{"formula": "Ge2 Mg1 Sm2", "sg": "P4/mbm", "xc": "r²SCAN", "unit-cell volume (10 atoms) [Å³]": 235.4}
{"formula": "Ge1 La2 Ni3", "sg": "R-3m", "xc": "r²SCAN", "unit-cell volume (hexagonal axes, 18 atoms) [Å³]": 313.6}
{"formula": "Br6 Ni1 Rb1 Tl1", "sg": "P312", "xc": "r2SCAN+U+rVV10", "unit-cell volume (Z = 1) [Å³]": 306.6, "volume per atom [Å³]": 34.07}
{"formula": "Ge1 Hf2 Si1", "sg": "Pmmm", "xc": "PBEsol", "unit-cell volume (4 atoms) [Å³]": 70.72}